First-principles data

| compound | space group | method | cell volume per atom [Å³ per atom] |
|---|---|---|---|
| NiCuAu4 | C2/m, monoclinic | DFT-r2SCAN | 15.6 |